Task: estimate the r²SCAN+rVV10 result for Ta4N5(100) (I4/m)/YSi(001) (Cmcm).
Answer: separation work 2.36 J/m², shortest nearest-neighbor distance across the interface 1.99 Å and ΔΦ (film relative to the substrate) 0.16 eV

Task: estimate the r²SCAN+rVV10 result for HfZrO4(001) (P-1) [baddeleyite (001)]/La2Si2O7(011) (P21/c).
Answer: separation work 1.27 J/m², shortest nearest-neighbor distance across the interface 2.14 Å and interface dipole Δ 2.43 eV